We ran PET-OMAD-S (machine-learned potential) on ordered Ga0.5In0.5Bi (space group Ama2) and found that its mean atomic volume is 34.7 Å3/atom.
We ran r2SCAN on PdHf8As4Te8 (space group R-3m) and found that its mean atomic volume is 24.9 Å3/atom.
We ran r2SCAN on Dy4MgRh (space group F-43m) and found that its mean atomic volume is 26.6 Å3/atom.
We ran r2SCAN on SnSb3 (space group R-3m) ([11-20] axis strained uniaxially by -2%) and found that its mean atomic volume is 30.5 Å3/atom.
When BaTcO3 (space group Pm-3m) is calculated with r2SCAN, the mean atomic volume is 13.1 Å3/atom.
When Tl2SnTe3 (space group Immm) is calculated with r2SCAN+rVV10, the mean atomic volume is 31.9 Å3/atom.
We ran MACE-MPA-0 (machine-learned potential) on FeCo2Sn (space group P4/mmm) and found that its mean atomic volume is 13.3 Å3/atom.
We ran r2SCAN on Sc4N2S3 (space group C2/m) and found that its mean atomic volume is 17.4 Å3/atom.